First-principles data

We ran r²SCAN+rVV10 on orthorhombic Ba$_3$Ca$_3$TlBi$_2$F (space group Amm2, no. 38) and found that its unit cell volume (20 atoms) is 694.2 Å³.
When triclinic HfSnPtSe$_3$S$_3$ (space group P1, no. 1) is calculated with vdW-DF, the volume of the unit cell is 236.6 Å³, the number of formula units Z is 1 and the volume per atom is 26.29 Å³.